First-principles data

Q: What does r2SCAN+rVV10 give for KAuO in I4/mmm?
A: The crystal density is 6.63 g/cm^3, the E_compound − E_competing phases is -30 meV per atom and the energy of cohesion is 3.47 eV/atom.